With rMS-RPBEl, we obtain for hcp elemental tantalum (P6$_{3}$/mmc) a volume of the unit cell of 36.57 Å³ and a number of atoms in the cell of 2.

With PET-MAD-S 1.6 (machine-learned potential), we obtain for yttrium monoaluminate (YAlO$_{3}$) (R$\bar{3}$c) a cell volume (hexagonal axes) of 303.6 Å³ and a number of atoms in the cell of 30.

Calculations on TaW$_{2}$ (I4/mmm) with r2SCAN yield a unit-cell volume (6 atoms) of 98.88 Å³.

With r2SCAN, we obtain for corundum-type In2O3 (R-3c) a unit-cell volume (hexagonal axes, 30 atoms) of 382.5 Å³.

With PBEsol, we obtain for CaNiPd (Imma) a conventional cell volume (Z = 4) of 198.2 Å³.

Calculations on NbW3TiN5 (P3m1) with PW91 yield a volume of the conventional unit cell (10 atoms) of 104.1 Å³.

Calculations on InN$_{3}$ScY (Imm2) with PBEsol yield a unit cell volume (Z = 2) of 154.0 Å³.

With r2SCAN, we obtain for NbSc$_{2}$ (C2/m) a conventional cell volume (12 atoms) of 262.8 Å³ and a volume per atom of 21.90 Å³.